First-principles data

## tetragonal Ni-Cu compound Ni3Cu (I4/mmm)
r2SCAN + spin-orbit coupling results
total spin magnetisation (μ₀M_spin): 0.48 T

## orthorhombic lanthanum cobalt oxide (La4Co3O9) (Pnma)
HSE06 results
calculated band gap Eg: 3.28 eV

## trigonal Ir-In compound Ir2In3 (P-3m1)
r2SCAN results
imaginary dielectric function ε2 (interband only) at 0.5 eV: 41
imaginary dielectric function ε2 (interband only) at 0.75 eV: 28
imaginary dielectric function ε2 (interband only) at 1 eV: 25
imaginary dielectric function ε2 (interband only) at 1.25 eV: 20
imaginary dielectric function ε2 (interband only) at 1.5 eV: 15
imaginary dielectric function ε2 (interband only) at 2 eV: 11

## MgCd7O8 (P3m1), interstitial H, in the growth that favours it most
r2SCAN with HSE06 band edges results
formation energy ΔEf with the Fermi level at the center of the bandgap: -0.53 eV

## tetragonal BaScSiF (P4/nmm)
PET-MAD-S 1.6 (machine-learned potential) results
enthalpy of formation: -1.95 eV atom⁻¹

## monoclinic ZrTiSe4Br4 (C2)
rVV10 results
lowest Γ-point phonon frequency excluding acoustic modes (imaginary reported as negative): 52.76 cm^-1

## monoclinic tungsten aluminum indium oxide (W2AlInO8) (Cm)
HSE06 results
calculated band gap Eg: 2.03 eV

## orthorhombic SiGe (Imm2), -1.6% biaxial strain parallel to (001)
PBEsol results
lowest Γ-point phonon frequency excluding acoustic modes (imaginary reported as negative): 91.55 cm^-1

## tetragonal Rh-Ir-Zn compound Rh2IrZn (P4/mmm)
r2SCAN results
Drude plasma frequency: 6.20 eV
root mean square (RMS) electron velocity on the Fermi surface: 4.86 ×10⁵ m/s
product of resistivity and mean free path: 7.14 ×10⁻¹⁶ Ω m²
smallest principal plasma frequency: 5.22 eV
largest intraband plasma frequency: 6.64 eV
resistivity–mean free path product along the best axis: 6.34 ×10⁻¹⁶ Ω m²

## LiSi11B6 (P-1)
r2SCAN results
V/N: 15.3 Å³/atom

## tetragonal magnesium mercury cadmium telluride (MgHg2CdTe4) (I-42m), face: (1 0 0)
r2SCAN+rVV10, with faces that a learned potential relaxed and DFT didn't results
5 nm particle formation energy from slabs optimized with a machine learning potential rather than DFT: -0.362 eV atom⁻¹

## monoclinic strontium calcium lanthanum sulfide (Sr2CaLaS4) (P2/m)
r2SCAN+rVV10 results
N(EF): 0.25 per eV per atom

## tetragonal Mg-Zn compound MgZn8 (I4/mmm)
PBEsol results
remark: without LO-TO splitting
highest Γ-point phonon frequency: 255 cm^-1

## alpha-Ge, V_{Ge}–Sn_{Ge} pair
HSE06 results
remark: shallow levels aren't counted
upper limit of the stable charge-state range: -1 e
lowest charge at which the defect is stable: -2 e

## monoclinic nickel copper selenide (Ni2CuSe6) (C2/m), +1% [010] uniaxial strain
PBEsol results
remark: doubtful: the k-mesh, or the interpolation on it, may be too coarse
unit-cell parameter a: 11.19 Å
length of lattice vector c: 7.784 Å
ρ: 6.942 g/cm^3
average distance from each atom to its closest neighbor: 2.382 Å
d_min(Cu–first shell): 2.454 Å
longest Cu–X distance (X = first-shell neighbor): 2.488 Å

## PtGeSe (P21/c)
r2SCAN results
nearest-neighbour Pt–Ge distance: 2.45 Å
nearest-neighbour Ge–Se distance: 2.48 Å

## rhombohedral copper palladium sulfide (Cu3Pd13S7) (R3m)
r2SCAN results
mean atoms-in-molecules (AIM) charge on Cu: 0.48 e
mean atoms-in-molecules (AIM) charge on Pd: 0.14 e
mean atoms-in-molecules (AIM) charge on S: -0.47 e

## monoclinic HgSb2Se2Cl2 (C2/m)
r2SCAN + spin-orbit coupling results
valence-band spin splitting Δv: 0.00 meV
valence-band spin-splitting constant: 0.00 eV Å
spin splitting of the conduction band: 0.00 meV
conduction-band spin-splitting constant α: 0.00 eV Å

## cubic zinc vanadium sulfide (ZnV4S8) (F-43m)
r2SCAN results
V/N: 17.9 Å³/atom

## hexagonal barium zinc silicide (Ba2Zn6Si3) (P-62m)
r2SCAN results
worst-axis ρ0λ: 69.0 ×10⁻¹⁶ Ω m²

## rhombohedral thallium calcium cadmium oxide (Tl4CaCdO8) (R3m)
HSE06 results
calculated band gap Eg: 0.45 eV

## monoclinic Ag-Au-Sn compound Ag2Au8Sn (C2/m)
r2SCAN results
elastic constant C11: 151 GPa
elastic constant C12: 120 GPa
elastic constant C13: 106 GPa
elastic constant C22: 151 GPa
elastic constant C23: 120 GPa
elastic constant C33: 171 GPa

## monoclinic lithium manganese fluoride (LiMnF4) (P21/c), (010) facet, t_film = 9.3 Å
PBEsol results
largest single-site spin moment (m_max): 3.331 μB

## rhombohedral Bi2Se3, point defect V_{Bi}, optimal growth conditions for forming the defect
r2SCAN+rVV10 with HSE06 band edges results
formation energy ΔEf with the Fermi level at the center of the bandgap: 1.10 eV

## tetragonal ZrSiTe (P4/nmm)
r2SCAN+rVV10 results
calculated band gap Eg: 0.00 eV

## cubic Ti-Nb-Cr-Ir compound TiNbCrIr (F-43m)
r2SCAN results
unscreened plasma energy of the conduction electrons: 3.38 eV
energy of the lowest plasmon mode: 9.47 eV
plasmonic figure of merit −ε′/ε″ at 633 nm: 0.06
solar absorptivity of the opaque material: 37 %
luminous transmittance of a 10 nm thick film: 11 %
average interband ε₂ between 800 and 2500 nm: 43

## Ga8TeSe3S4 (Pm), neutral Te-on-Se antisite (site 2 of 3), 32-atom cell
r2SCAN+D3(BJ) results
average outward displacement of the defect's nearest neighbors: 0.058 Å
largest displacement magnitude among host-lattice atoms: 0.067 Å

## orthorhombic gold oxide (Au2O3) (Fdd2)
r2SCAN results
lowest Γ-point phonon frequency excluding acoustic modes (imaginary reported as negative): 91.39 cm^-1
direction-averaged lattice contribution to the thermal conductivity at room temperature: 36.83 W/m·K
directionally averaged lattice thermal conductivity at room temperature without isotope scattering: 36.85 W/m·K

## orthorhombic ytterbium uranium telluride (YbUTe4) (Imm2)
r2SCAN+rVV10 results
distance between nearest tellurium atoms: 2.99 Å
nearest-neighbour Yb–Te distance: 3.04 Å
nearest-neighbour U–Te distance: 3.06 Å

## ZnSnSbAs (Cc), at 300 K
r2SCAN+rVV10 results
phononic part of the thermal conductivity for heat flow along the crystallographic a axis: 12 W/m·K
LTC along the b-axis: 11 W/m·K
c-axis lattice thermal conductivity: 12 W/m·K

## monoclinic TiP4O12 (C2/c)
r2SCAN shifted to the HSE06 gap results
photon energy hν at the 1 per micron onset of direct absorption: 3.90 eV
calculated onset energy in excess of the band gap Eg: 0.25 eV
photon energy hν at the 10 per micron onset of direct absorption: 4.36 eV
optical absorption coefficient for vertical transitions at a wavelength of 589 nm: 0.00 per μm
ideal solar conversion efficiency of a 0.5 micron thick PV cell without phonon-assisted absorption: 0.1 %

## tetragonal MgBeSi2P4 (I-4), p-type carriers
HSE06 + spin-orbit coupling results
S at carrier concentration 1e+18 cm⁻³ and T = 600 K: 699 μV/K
S at carrier concentration 1e+19 cm⁻³ and T = 600 K: 501 μV/K
S at carrier concentration 1e+20 cm⁻³ and T = 600 K: 307 μV/K
S at carrier concentration 1e+21 cm⁻³ and T = 600 K: 138 μV/K